DFT results

Q: What does DFT-r2SCAN give for wurtz-stannite Ag2CdSnS4?
A: The volume of the conventional unit cell (Z = 2) is 393.4 Å³.

Q: What does DFT-PBE give for cubic ZnCNi3 [Pm-3m, No. 221]?
A: The unit cell volume (5 atoms) is 53.53 Å³ and the volume per atom is 10.71 Å³.

Task: estimate the DFT-PBEsol result for monoclinic Ti2Mo3 [C2/m, No. 12].
Answer: unit cell volume (10 atoms) 154.2 Å³

Q: What does PET-OMAD-S (machine-learned potential) give for CdInGaSe4 [I-4]?
A: The unit-cell volume (14 atoms) is 370.2 Å³.